Crystal	Space group	Functional	Result
Ta2Nb4C3P3	C2/c	DFT (r2SCAN)	principal EFG component Vzz at the Ta site 2.05 ×10²¹ V/m²; quadrupole asymmetry parameter for tantalum 0.36; Ta NQCC (absolute value) 157 MHz; highest NQR transition frequency for Ta 33.3 MHz
Rb6ZnCl8	R-3	hybrid DFT (HSE06)	calculated bandgap 5.75 eV